Within HSE, ZnCd$_{2}$SSe$_{2}$ in Cmc2$_{1}$ (+1.2% uniaxial strain along [100]) is found to have a cell volume per atom of 26 A^3/atom. Within r²SCAN, Sc$_{6}$C$_{2}$SeS$_{3}$ in C2/m is found to have a density of states at the Fermi level of 0.33 per eV per atom. Within r²SCAN, a (10$\bar{1}$1)-oriented CaCu5-type Ni$_{5}$Y surface (outermost layer half a layer of Ni, subsurface YNi$_{2}$) is found to have a work function Φ of 3.9 eV. PtCeBa$_{2}$O$_{6}$ in Fm$\bar{3}$m was studied in HSE, where its electronic dielectric constant equals 5.39, its refractive index n equals 2.32, its n$_{max}$ − n$_{min}$ equals 0.000, its sub-bandgap reflectance equals 0.158 and its electronic contribution to the polarizability equals 21.3 Å³ per formula unit. Ac4RhO7 in C2/m was studied in r²SCAN, where its net magnetization equals 0.1 μ_B/atom. Within PBEsol0, magnesium indium selenide in I$\bar{4}$ is found to have a theoretical bandgap energy of 2.9 eV. Within r²SCAN with HSE06 band edges, N substituting for O (N$_\text{O}$) in Sr$_{2}$TiO$_{9}$P$_{2}$ in Cc (site 4a at 0.38 0.13 0.29) is found to have an emission FWHM at 300 K for electron capture in charge state 0 of 0.81 eV. Within r²SCAN, PbSrBa$_{2}$Se$_{4}$ in P2/m (+1.5% biaxial strain in the (001) plane) is found to have a length of lattice vector a of 7.988 Å, a b-axis lattice constant of 4.624 Å, a c-axis length of 7.808 Å, a density ρ of 5.426 g cm⁻³, a mean distance to the closest neighbouring atom of 3.203 Å and a minimum first-shell coordination distance d$_{min}$ of Ba of 3.293 Å. Within r²SCAN + SOC, electrons as charge carriers in silver arsenate in C2/c (remark: The undoped crystal's own electrons and holes change the coefficient by 10 μV/K or more up to 10¹⁹ per cm³ at 600 K and up to 10¹⁹ at 900 K, and the second set's often at heavier doping and lower temperature too. Those values hang on the gap, and on giving electrons and holes the same relaxation time. r2SCAN usually makes a gap too narrow. HSE06 gives these bands a gap of 1.28 eV) is found to have a Seebeck coefficient (1e+18 cm⁻³ doping, 600 K) of -262 μV/K, a Seebeck coefficient (1e+19 cm⁻³ doping, 600 K) of -284 μV/K and a Seebeck coefficient (1e+20 cm⁻³ doping, 600 K) of -131 μV/K. La2CoPdN in P4/mmm was studied in r²SCAN, where its d ln μ/d ln V of the magnetic moment μ equals 1.42 and its bulk modulus −V(∂P/∂V) equals 100 GPa. C54 titanium disilicide (-3.6% biaxial strain in the (001) plane) was studied in MS-PBEl, where its N(E) within ~0.2 eV of E$_{F}$ equals 0.348 states/eV per atom, its strain energy E$_{s}$ equals 42.64 meV atom⁻¹ and its direction-averaged in-plane stress σ$_{ip}$ (positive for tension) equals -14.77 GPa. Within DD-r²SCANH, CdN$_{6}$ in C2 (+2.4% uniaxial strain along [100], other dimensions held) is found to have a theoretical lowest direct band-gap energy E$_{dir}$ of 4.959 eV. NpRhKSe$_{3}$ in P2$_{1}$/m was studied in r²SCAN+rVV10, where its ΔH$_{f}$ equals -1.2 eV/atom. Within r²SCAN+U, MnAlCrO4 in Imma (at 300 K) is found to have a phonon frequency below which 50% of the heat is carried for a grain size of 100 nm of 125 1/cm and a phonon frequency below which 90% of the heat is carried for a grain size of 100 nm of 319 1/cm. Zn$_{2}$Ir$_{4}$HfMg in P4/mmm was studied in r²SCAN (remark: metallic, and in good metals electrons carry most of the heat), where its Pugh's ductility index (B/G) equals 2.28, its v$_{l}$ equals 4.62 km/s, its transverse acoustic velocity equals 2.43 km/s, its average sound velocity equals 2.72 km/s, its Debye temperature (Θ$_{D}$) equals 330 K and its glass limit of κ$_{lat}$ equals 0.88 W/(m K). Within r²SCAN+U, NH$_{4}$FeMo$_{2}$O$_{8}$ in Pnma is found to have a maximum integrated spin magnetization within an atomic sphere of 4.03 μ_B and an energy of the lowest competing magnetic order relative to the lowest altermagnetic order of -1.0 meV per magnetic atom.